{"compound": "tantalum hemicarbide (0001) (P-3m1)/yttrium platinum antimonide (110) (F-43m) interface", "method": "r2SCAN+rVV10", "remark": "this method failed a lab check: work of separation", "ideal work of separation [J m⁻²]": 3.32}
{"compound": "cubic Ga2 Rh1 V1", "space_group": "Fm-3m", "method": "r2SCAN", "4p-projected electron count per Ga site in the occupied bands": 2.2, "centre of gravity of the occupied Ga 4p states with respect to the Fermi energy [eV]": -3.83}
{"compound": "trigonal Ge7 Nb10", "space_group": "P-31m", "system": "(0001) facet", "method": "r2SCAN", "γ_surf [J m⁻²]": 1.78}
{"compound": "orthorhombic Dy3 Fe1 Si2", "space_group": "Pnma", "method": "r2SCAN", "remark": "4f moments left out", "maximum local moment m_max [μ_B]": 2.31, "μ0M [T]": 0.10, "absolute value of the spin polarization at EF [%]": 70, "ferromagnetic stabilization energy relative to the lowest competing magnetic order [meV per magnetic atom]": 18}
{"compound": "monoclinic H4 Mg2 Pd1", "space_group": "C2/c", "method": "HSE06", "calculated VBM–CBM gap [eV]": 2.45}
{"compound": "AgAuZn4", "space_group": "C2/m", "method": "r2SCAN", "hyperbolic spectral bandwidth Δ(ħω) [eV]": 0.00, "average interband contribution to Im(ε) in the 800–2500 nm range": 36}
{"compound": "tetragonal Au1 Cu1 Li8", "space_group": "I41/a", "system": "+1% biaxial strain in the (001) plane", "method": "optPBE-vdW", "mean density of states in a window of roughly ±0.4 eV centred on EF [states/eV per atom]": 0.376}
{"compound": "Ba2Bi2O5", "space_group": "P4/mmm", "system": "holes", "method": "r2SCAN + spin-orbit coupling", "remark": "The undoped crystal's own electrons and holes change the coefficient by 10 μV/K or more up to 10²⁰ per cm³ at 300 K, up to 10²⁰ at 600 K and up to 10²⁰ at 900 K, and the second set's often at heavier doping and lower temperature too. Those values, of which some even have their sign reversed, hang on the overlap, and on giving electrons and holes the same relaxation time. r2SCAN can close a real gap. HSE06 gives these bands no gap", "maximum S²σ/τ at 300 K [×10¹⁰ W/(m K² s)]": 0.68, "maximum S²σ/τ at 600 K [×10¹⁰ W/(m K² s)]": 2.4, "maximum S²σ/τ at 900 K [×10¹⁰ W/(m K² s)]": 5.0}